Computed values

Calculations on a (10-11)-oriented rhombohedral Sc3Fe7B2 surface (space group R-3m, No. 166) with r²SCAN yield a surface energy of 2.28 J/m2.
Calculations on a (110)-oriented monoclinic Cu2CdGe3S8 surface (space group P2, No. 3) (different surface termination) with r²SCAN (remark: may be polar) yield a surface energy of 0.47 J/m2.
Calculations on the (10-10) surface of Cu4Zn3Al2 (space group P-3m1) (14.3 Å film) with HSE (remark: doubtful: it includes the strain energy of another functional's geometry) yield a surface energy of 1.32 J/m2.
With r²SCAN, we obtain for the (301) surface of Ni8Ge (space group I4/mmm) (ending in Ni8Ge over Ni8Ge) a surface energy of 1.92 J/m2.
Calculations on a (110)-oriented tetragonal V4Zn5 surface (space group I4/mmm, No. 139) with r²SCAN yield a surface energy of 1.66 J/m2.
Calculations on a (100)-oriented monoclinic CoRh2S4 surface (space group C2/m, No. 12) (spin polarisation off) with r²SCAN+rVV10 yield a surface energy of 1.08 J/m2.
Calculations on a (100)-oriented tetragonal Mg5Te4S surface (space group I-4m2, No. 119) with r²SCAN+rVV10 yield a surface energy of 0.49 J/m2.
Calculations on the (100) surface of Co5Ga (space group C2/m) with r²SCAN yield a surface energy of 2.25 J/m2.
With MACE-MPA-0 (machine-learned potential), we obtain for a (11-20)-oriented trigonal VHfNbC3 surface (space group P3m1, No. 156) (film 7.8 angstroms in thickness) a surface energy of 2.50 J/m2.
With r²SCAN+rVV10, we obtain for a (110)-oriented chalcopyrite CuBTe2 surface a surface energy of 0.52 J/m2.
With r²SCAN, we obtain for the (310) surface of KCuWS4 (space group I-4) (remark: may be polar) a surface energy of 0.20 J/m2.
With r²SCAN, we obtain for a (111)-oriented monoclinic Fe3Ir8 surface (space group C2/m, No. 12) a surface energy of 2.68 J/m2.
Calculations on the (114) surface of Li2MgGeTe4 (space group I-4) with r²SCAN+rVV10 (remark: may be polar) yield a surface energy of 0.51 J/m2.
With GGA-PBEsol, we obtain for a (110)-oriented cubic Mn3InN surface (space group Pm-3m, No. 221) a surface energy of 1.97 J/m2.
With r²SCAN, we obtain for the (11-20) surface of In5Te2Se2S (space group R3m) (4.2 Å film) a surface energy of 0.15 J/m2.
Calculations on a (11-23)-oriented rhombohedral Bi9Sb4As3 surface (space group R-3m, No. 166) with r²SCAN+rVV10 (remark: perhaps lowered by a distortion) yield a surface energy of 0.36 J/m2.